{"compound": "B2SeS2", "space_group": "I41md, #109", "method": "r²SCAN", "average Bader volume per B atom [Å3]": 4.8, "average Bader volume per Se atom [Å3]": 27.8, "average Bader volume per S atom [Å3]": 21.0}
{"compound": "AuK2P", "space_group": "Cmcm, #63", "method": "r2SCAN+rVV10", "average Bader volume per K atom [Å3]": 21.8, "average Bader volume per Au atom [Å3]": 31.1, "average Bader volume per P atom [Å3]": 34.1}
{"compound": "Zn2CoMg", "space_group": "I4/mmm, #139", "method": "r²SCAN", "average Bader volume per Mg atom [Å3]": 5.3, "average Bader volume per Co atom [Å3]": 17.2, "average Bader volume per Zn atom [Å3]": 16.3}
{"compound": "Sn2AuCa", "space_group": "Cmcm, #63", "method": "r²SCAN", "average Bader volume per Ca atom [Å3]": 15.0, "average Bader volume per Au atom [Å3]": 27.7, "average Bader volume per Sn atom [Å3]": 28.2}
{"compound": "RuBiSe", "space_group": "P21/c, #14", "method": "r²SCAN", "average Bader volume per Bi atom [Å3]": 24.8, "average Bader volume per Ru atom [Å3]": 17.2, "average Bader volume per Se atom [Å3]": 21.7}
{"compound": "BiLaBa2O6", "space_group": "C2/m, #12", "method": "r²SCAN", "average Bader volume per Ba atom [Å3]": 24.4, "average Bader volume per La atom [Å3]": 17.7, "average Bader volume per Bi atom [Å3]": 12.4, "average Bader volume per O atom [Å3]": 15.2}
{"compound": "UY2O6", "space_group": "Immm, #71", "method": "r²SCAN", "average Bader volume per Y atom [Å3]": 11.8, "average Bader volume per U atom [Å3]": 13.7, "average Bader volume per O atom [Å3]": 12.5}
{"compound": "Cu2La2Si", "space_group": "Cmmm, #65", "method": "r²SCAN", "average Bader volume per La atom [Å3]": 22.5, "average Bader volume per Cu atom [Å3]": 19.1, "average Bader volume per Si atom [Å3]": 27.1}